formula; space group; case; method; result
orthorhombic Ge1 Mn1 N2; Pna21, no. 33; at 300 K; r²SCAN; "frequency below which phonons contribute 50% of κ_L in 100 nm grains 104 1/cm; frequency below which phonons contribute 90% of κ_L in 100 nm grains 224 1/cm"
orthorhombic In2 La5 Rh2; Cmce, no. 64; -; r²SCAN; enthalpy of formation -0.61 eV/atom